Simulation summary

| crystal | symmetry | theory | result |
|---|---|---|---|
| β-TeO₂ | - | r2SCAN | volume of the conventional unit cell 385.7 Å³; number of atoms in the cell 24 |
| Ta2Pd | P4/nmm | HSE06 | volume of the conventional unit cell 101.5 Å³; number of formula units Z 2 |
| BaGe₅ | Imma | SevenNet-0 (machine-learned potential) | volume of the conventional unit cell (24 atoms) 583.9 Å³ |
| Ra₂SrCaBr₈ | C2/m | PET-MAD-S 1.6 (machine-learned potential) | volume of the conventional unit cell 876.5 Å³; number of formula units Z 2 |